Computed values

[r2SCAN] Pt2FeAl [I4/mmm]: magnetic moment per atom = 0.85 μB per atom
[r2SCAN+U+rVV10] (VO)2(SeO3)2·5H2O [C2/c]: shear modulus μ = 17.1 GPa, modulus of elasticity in tension = 44.5 GPa, Poisson's ratio (μ) = 0.31, D_calc = 2.95 g/cm3, K = 36.5 GPa, elastic anisotropy index Aᵁ = 0.96
[r2SCAN+D3(BJ)] BiSb3S4Te2 [Cm], +1% uniaxial strain along [010] (remark: without LO-TO splitting): highest optical phonon frequency at Γ = 262 cm-1
[r2SCAN+rVV10 with HSE06 band edges] MgPd(110) (Pm-3m) contact to lanthanum gallate (001) (Pnma) (remark: this method failed a lab check: a barrier's change between two metals on one substrate): Ec − EF at the interface = 2.11 eV, EF − Ev at the interface = 3.39 eV
[r2SCAN] Ca3In2Ga2 [C2/m]: resistivity–mean free path product along the worst axis = 82.0 ×10⁻¹⁶ Ω m²
[r2SCAN+U] NiGdCsO3 [Cmcm]: energy above hull (E_hull) = 97 meV/atom, D_calc = 5.95 g/cm3
[r2SCAN] ZnNi2Ti3 [P4/mmm]: atomic volume = 14.1 A^3/atom
[r2SCAN+rVV10 with HSE06 band edges] cesium(100) (Im-3m) contact to strontium sulfide (100) (Fm-3m) (remark: this method failed a lab check: a barrier's change between two metals on one substrate): Ec − EF at the interface = 0.0994 eV, EF − Ev at the interface = 3.32 eV
[r2SCAN] Cu2Ni15Sc2 [R-3m]: plasma frequency = 3.38 eV, root mean square (RMS) electron velocity on the Fermi surface = 2.24 ×10⁵ m/s, electrical resistivity times electron MFP = 12.6 ×10⁻¹⁶ Ω m², lowest plasma frequency ωp = 3.34 eV, ωp,max = 3.48 eV, product of bulk resistivity and mean free path (ρ0λ) along the optimal axis = 11.2 ×10⁻¹⁶ Ω m²
[r2SCAN] N2H8AtCl [F-43m]: static relative permittivity = 11.3
[r2SCAN+U] KNi4P3O12 [Pnnm]: energy above hull (E_hull) = 6 meV/atom, D_calc = 3.91 g/cm3
[PBEsol] W2B3(100) slab [Imm2], 6.1 Å film: calculated electronic band gap = 0.00 eV
[r2SCAN] Ba3LiSbO6 [R-3c]: lithium phonon band centre = 229 cm-1, barium phonon band centre = 109 cm-1, antimony phonon band centre = 234 cm-1, oxygen phonon band centre = 357 cm-1
[r2SCAN+rVV10] amorphous Si74Ba26 oxide (remark: a learned potential made the glass): harmonic vibrational heat capacity per unit mass at 100 K = 0.227 kJ/(kg K), harmonic vibrational heat capacity per unit mass at 150 K = 0.325 kJ/(kg K), harmonic vibrational heat capacity per unit mass at 200 K = 0.404 kJ/(kg K), harmonic vibrational heat capacity per unit mass at 250 K = 0.469 kJ/(kg K), harmonic vibrational heat capacity per unit mass at room temperature = 0.523 kJ/(kg K), harmonic vibrational heat capacity per unit mass at 400 K = 0.604 kJ/(kg K)
[r2SCANh] bixbyite In2O3 [Ia-3]: heat of formation = -1.85 eV/atom [lab value: formation enthalpy = -930.9 kJ/mol, or -1.93 eV/atom (298 K)]
[HSE06 + SOC] In3Cs2 [I4/mmm], p-type carriers: peak thermoelectric power factor per relaxation time at room temperature = 5.8 ×10¹⁰ W/(m K² s), peak thermoelectric power factor per relaxation time at 600 K = 11 ×10¹⁰ W/(m K² s), peak thermoelectric power factor per relaxation time at 900 K = 17 ×10¹⁰ W/(m K² s)
[r2SCAN with HSE06 band edges] La2GaN3 [C2/c], Mg on La's site, site 8f at 0.24 0.21 0.85, in equilibrium with the phases into which the crystal would decompose: charge-state +2 formation energy (EF at the VB maximum) = 1.31 eV, charge-state -1 formation energy (EF at the VB maximum) = 2.99 eV
[r2SCAN+rVV10] V2MnK2O7 [P4_2/mnm]: bulk elastic modulus = 40 GPa
[r2SCAN + SOC] Fe4VZr [F-43m]: spin magnetisation = 0.83 T
[a dielectric-dependent hybrid + SOC] SrHf0.75Sn0.25O3/lanthanum lutetium oxide, (001) orientation, at the in-plane lattice constant of SrHf0.75Sn0.25O3 (remark: this method failed a lab check: barrier for electrons): barrier height for electrons going from SrHf0.75Sn0.25O3 to LaLuO3 = 0.881 eV
[r2SCAN] tetragonal KN3 [I4/mcm]: mean atoms-in-molecules (AIM) charge on K = 0.86 e, mean atoms-in-molecules (AIM) charge on N = -0.29 e
[r2SCAN] Pt3La7 [P6_3mc]: La–Pt nearest-neighbor distance = 2.95 Å
[r2SCAN with HSE06 band edges] Y3O4Br [Cmcm], interstitial Br, in the growth that favours it most: formation energy for EF in the middle of the band gap = 2.16 eV
[PET-MAD-S 1.6 (machine-learned potential)] CuLiAuPSe4 [I-4], +0.5% uniaxial strain along [001]: ΔE vs. the undeformed cell = 0.055 meV/atom, uniaxial stress σ (positive in tension) = 0.162 GPa
[vdW-DF-cx, Reuss's bound, as under hydrostatic pressure] NiCeC2 [Amm2]: bulk elastic modulus = 160 GPa
[r2SCAN] rhombohedral AlLaO3 [R-3c], strontium on the lanthanum site neighboring strontium on the lanthanum site: E(d = 5.36 Å) − E(nearest pair) for q = -2 (lowest found) = -0.01 eV, E(d = 5.37 Å) − E(nearest pair) for q = -2 (lowest found) = -0.01 eV
[SevenNet-l3i5 (machine-learned potential)] ZrKCs2OBr5 [I4mm]: lowest optical phonon frequency at Γ (imaginary shown as negative) = -29.43 cm-1
[r2SCAN+U+rVV10] VSbO5 [P2_1]: magnetic moment per atom = 0.00 μB per atom
[r2SCAN] SnPbHgO2Cl2 [Cm]: average nearest-neighbor distance around Pb (CN = 3) = 2.450 Å, average nearest-neighbor distance around Sn (CN = 3) = 2.254 Å
[r2SCAN+rVV10] CdAg5Cl12 [P-1]: EFG tensor eigenvalue Vzz for Cd = 10.3 ×10²¹ V/m², η of the EFG at Cd = 0.24
[HISS] CH3N3O2Se [P-1], on the lattice of CH3N3O2S: average electron effective mass = 3.59 m0
[r2SCANh] AlMg28Cu2BiO32 [Cmmm]: calculated electronic band gap = 2.27 eV